1. Rb5AuH4 (space group C2/m, no. 12): r2SCAN+rVV10 energy above hull 43 meV/atom, cohesive energy 1.96 eV/atom, density 3.56 g/cm³, formation energy with spin-orbit coupling -0.219 eV/atom